Compound & Space group & Method & Remark & Result \\
\hline
AcSBr & P4/nmm, tetragonal & r2SCAN+SOC & - & cell volume (6 atoms) 192.6 Å³; volume per atom 32.11 Å³ \\
TaCoAl2 & I4/mmm, tetragonal & PBEsol & not the ground state & cell volume (8 atoms) 114.2 Å³; volume per atom 14.28 Å³ \\
Pd2Cu5Ga & Pbam, orthorhombic & r2SCAN & - & cell volume 202.6 Å³; number of atoms in the cell 16 \\
Tl2PdF3Br & Amm2, orthorhombic & vdW-DF-cx & - & cell volume 307.4 Å³; number of formula units Z 2; volume per atom 21.96 Å³ \\
PdSe2F & C2221, orthorhombic & r2SCAN+rVV10 & - & cell volume 299.6 Å³; number of formula units Z 4 \\
MoO3 (molybdic anhydride) & R-3c, rhombohedral & r2SCAN & - & cell volume (hexagonal axes) 306.0 Å³; number of formula units Z 6; volume per atom 12.75 Å³ \\
fcc samarium metal & - & r2SCAN & - & cell volume (4 atoms) 135.2 Å³; volume per atom 33.81 Å³ \\
Ca3Mg2In9 & Immm, orthorhombic & r2SCAN & - & cell volume 729.4 Å³; number of formula units Z 2; volume per atom 26.05 Å³ \\
Cd4At7Cl & P1, triclinic & PET-MAD-S 1.6 (machine-learned potential) & - & cell volume 512.7 Å³; number of formula units Z 1; volume per atom 42.73 Å³ \\
V6MoMn & P4/mmm & r2SCAN+rVV10 & - & cell volume (8 atoms) 103.8 Å³ \\
Ba2HfTiO6 & Fm-3m, cubic & r2SCAN & - & cell volume 544.0 Å³; number of formula units Z 4 \\
Ba6PS2I3 & C2/m, monoclinic & r2SCAN+rVV10 & - & cell volume (Z = 2) 900.0 Å³; volume per atom 37.50 Å³ \\
Ba2Ga2O5 & C2/m & PBEsol & - & cell volume (Z = 2) 266.1 Å³ \\
BiSbSe2Te & R3m, rhombohedral & SevenNet-0+D3(BJ) (machine-learned potential) & - & cell volume (hexagonal axes) 433.5 Å³; number of formula units Z 3 \\
Ta2TiVB4 & P2/m, monoclinic & PET-OMat-S (machine-learned potential) & - & cell volume 91.27 Å³; number of atoms in the cell 8 \\
Sr(ClO3)2 (strontium chlorate) & Fdd2, orthorhombic & r2SCAN & - & cell volume (72 atoms) 1086 Å³ \\
La2MgRuO6 & R-3 & r2SCAN & - & cell volume (hexagonal axes, 30 atoms) 367.5 Å³ \\
InS (indium(II) sulfide) & I4/mcm, tetragonal & PET-OMAD-S (machine-learned potential) & - & cell volume 384.3 Å³; number of formula units Z 8 \\
PbFeC2O6 & R-3m, rhombohedral & SevenNet-l3i5 (machine-learned potential) & - & cell volume (hexagonal axes) 373.2 Å³; number of atoms in the cell 30 \\
Rb6AlSb3 & P21/m & r2SCAN & - & cell volume 819.6 Å³; number of formula units Z 2 \\
K2PtSi2 & P-3m1, trigonal & PET-MAD-S 1.6 (machine-learned potential) & - & cell volume (Z = 1) 188.5 Å³ \\
TlGaSeTe & P-6m2 & rev-vdW-DF2 & - & cell volume (Z = 2) 244.9 Å³ \\
HfTi6C7 & R-3m, rhombohedral & PBE & - & cell volume (hexagonal axes) 442.3 Å³; number of atoms in the cell 42 \\
Li2ReI6 & P-62m, hexagonal & r2SCAN+rVV10 & - & cell volume (Z = 2) 588.1 Å³ \\